DFT results

Au3Fe [I4/mmm, No. 139] | HSE (remark: another spin order may be lower) | net magnetic moment: 3.58 μB/formula unit
VHfCs2Br6 [P-3m1, No. 164] | RPBE (remark: another spin order may be lower) | net magnetic moment: 1.66 μB/formula unit